gamma-LiFeO$_2$ (space group I4$_1$/amd, No. 141), T = 300 K | r²SCAN+U | median phonon MFP for thermal transport 87 nm | median group velocity of heat-carrying phonons 4.7 km s⁻¹ | median relaxation time of heat-carrying phonons 21 ps
AuPt (space group P-6m2, No. 187) | HSE | lowest zone-center optical phonon frequency (negative if imaginary) 101.0 cm^-1
C$_{13}$H$_{15}$FN$_2$O$_2$ (space group C2/c, No. 15) | r²SCAN+rVV10 | energy above hull (E$_{hull}$) 121 meV atom⁻¹ | E$_{coh}$ 4.92 eV per atom | density ρ 1.46 g/cm^3
PdSbAs$_2$ (space group C2/m, No. 12) | r²SCAN | theoretical band gap with SOC 0.00 eV
zinc-blende InAs | r²SCAN | ΔH$_f$ -0.39 eV per atom [observed: formation enthalpy = -58.6 kJ/mol (298 K)]
NaAg(CO$_3$)$_2$ (space group R-3, No. 148) | r²SCAN shifted to the HSE06 gap | refractive index in the long-wavelength limit 2.78 | ε$_∞$ 7.75 | refractive index at 589 nm 1.88 | Δn(λ → ∞) 1.014 | birefringence value (Δn) at λ = 589 nm 1.021 | energy at which direct absorption first reaches 1 per micrometre 1.34 eV
Ti$_3$Pt$_4$ (space group I4/mmm, No. 139), uniaxial strain ∥ [100]: -1.6% | r²SCAN | theoretical E$_g$ 0.00 eV
LaOsGe3 (space group I4mm) | r²SCAN | bare plasma frequency ω$_{pl}$ 3.76 eV | Fermi velocity v$_F$ (rms) 5.29 ×10⁵ m/s | ρ$_0$ × λ 19.7 ×10⁻¹⁶ Ω m² | lowest free-carrier plasma energy 3.25 eV | maximum plasma frequency 4.61 eV | ρλ product along the best axis 13.4 ×10⁻¹⁶ Ω m²
ordered Rb$_{0.75}$K$_{0.25}$Br (space group Pm-3m, No. 221) | HSE | theoretical smallest direct band-gap energy E$_g$,dir 5.54 eV | theoretical band gap with SOC 5.36 eV | theoretical smallest direct gap including spin–orbit coupling (SOC) 5.36 eV
Rh(100) grown on zinc-blende BN(110) | r²SCAN+rVV10 (remark: this method failed a lab check: work of separation) | ideal work of separation (W$_{sep}$) 2.37 J m⁻²
VSnO$_4$ (space group I4$_1$md, No. 109) | vdW-DF-cx | V/N 11.2 A^3/atom
RbCuNb$_3$Cl$_9$ (space group P-1, No. 2) | r²SCAN | single-crystal elastic constant C44 15.4 GPa | single-crystal elastic constant C55 12.6 GPa | single-crystal elastic constant C66 12.3 GPa | single-crystal elastic constant C14 1.4 GPa | single-crystal elastic constant C15 4.9 GPa | single-crystal elastic constant C16 1.6 GPa
Pd$_5$Ga$_3$ (space group Cmmm, No. 65) | r²SCAN | Pd 4d projected DOS at the Fermi level (states/eV per Pd atom) 0.26 | Ga 4s projected DOS at the Fermi level (states/eV per Ga atom) 0.048 | Ga 4p projected DOS at the Fermi level (states/eV per Ga atom) 0.34
4H SiC(10-10) grown on Ca$_3$SnO(100) | r²SCAN+rVV10 | ideal work of separation (W$_{sep}$) 2.08 J m⁻² | d$_{min}$ (film–substrate) 1.67 Å | interfacial dipole 2.35 eV
Mn2Al3 (space group P-1) | r²SCAN | shear modulus G 77.9 GPa | tensile modulus 184 GPa | lateral contraction ratio ν 0.18 | density ρ 4.48 g/cm^3 | bulk modulus (K) 96.1 GPa | universal anisotropy 0.71
Au$_3$Cu$_3$Ga$_2$ (space group Pmmm, No. 47) | r²SCAN | electronic density of states near the Fermi level (within about 0.2 eV) 0.272 states/eV per atom | Hill-averaged shear modulus G$_H$ 19.80 GPa | Young's modulus E in the Hill approximation 56.77 GPa | Poisson's ratio (Hill) 0.434 | aggregate compressional wave velocity V$_P$ 3.611 km s⁻¹ | shear sound speed (polycrystalline) 1.233 km s⁻¹
a-La$_2$Si$_2$O$_7$, substitutional Al impurity at the Si site, avg. over sites | HSE (remark: this method failed its lab check; a learned potential made the glass; the carrier often lies away from the defect) | transition level ε(0/-) measured from the VBM 1.26 eV | transition level ε(0/-) measured down from the CBM 4.57 eV
Li$_2$C$_2$N$_8$·2H$_2$O (space group P-1, No. 2) | r²SCAN+rVV10 | CBM effective mass 6.60 m_0
LaRhSi$_3$ (space group I4mm, No. 107) | r²SCAN | DOS at E$_F$ 0.36 per eV per atom
Ag2CdO4 (space group I41/a), electrons | r²SCAN with spin–orbit coupling (remark: The undoped crystal's own electrons and holes change the coefficient by 10 μV/K or more up to 10¹⁹ per cm³ at 900 K, and the second set's often at heavier doping and lower temperature too. Those values hang on the gap, and on giving electrons and holes the same relaxation time. r2SCAN usually makes a gap too narrow. HSE06 gives these bands a gap of 2.15 eV) | maximum PF/τ at 300 K 7.7 ×10¹⁰ W/(m K² s) | maximum PF/τ at 600 K 19 ×10¹⁰ W/(m K² s) | maximum PF/τ at 900 K 28 ×10¹⁰ W/(m K² s)
ordered WSSe$_{0.5}$Te$_{0.5}$, 2D sheet | WC+SOC (remark: doubtful) | electron affinity χ 4.16 eV
Hf$_2$VSe$_6$ (space group C2/m, No. 12) | r²SCAN+rVV10 | magnetisation μ$_{0M}$ 0.063 T | DOS spin polarization at E$_F$ 66 %
Cd5(BO3)3Cl (space group Cm) | r²SCAN | electron DOS effective mass 0.37 m_0 | N$_c$ at 300 K 5.7e+18 cm^-3 | CB1–CB2 separation 2.32 eV | effective mass of a hole (m*$_h$) 6.2 m_0 | hole density-of-states effective mass 9.8 m_0 | N$_v$ at 300 K 7.7e+20 cm^-3
Na2Tl2Cl7 (space group C2/m) | HSE | size of the largest magnetic moment inside any thallium atomic sphere 0.11 μ_B